Formula & Theory & Remark & Computed Eg (insulator) [eV] \\
\hline
Hf0.6La0.4O1.31N0.33/GaN gate stack & dielectric-dependent PBE0 & a learned potential made the glass & 4.414 \\
Hf0.8Pr0.2O1.9/GaN gate stack & dielectric-dependent PBE0 & a learned potential made the glass; 4f levels left out & 6.100 \\